Simulation summary

crystal  space group  theory  remark  enthalpy of formation [eV atom⁻¹]  experiment
ZnInGaSe2STe  P1, #1  SOGGA  doubtful: it includes the strain energy of another functional's geometry  -0.49  -
Ba3UHf2O9  P-3m1, #164  r2SCAN+U  -  -3.62  -
LaCu5  F-43m  LDA+SOC  -  -0.08  LaCu5 (P6/mmm): formation enthalpy = -75.7 kJ/mol (298 K)
V2NP  P6_3/mmc, #194  PBEsol  -  -1.04  -
CaAg4ZnGa2  R-3m, #166  r2SCAN  -  -0.12  -
Ba6Sr12Ca  R-3, #148  r2SCAN  -  0.04  -
BiRuTe  P2_1/c, #14  r2SCAN  -  -0.22  -
YCoP  I41md  r2SCAN  -  -1.09  -
Ni3Ag3Sn2  P-6m2, #187  PBEsol  -  0.03  -
Ru6HfGe4  P-6m2, #187  r2SCAN  -  -0.23  -
Rb2PaAt6  Fm-3m, #225  r2SCAN+rVV10  -  -1.18  -
ordered Hf0.5Zr0.5SnS4  C2/m, #12  r2SCAN  -  -1.09  -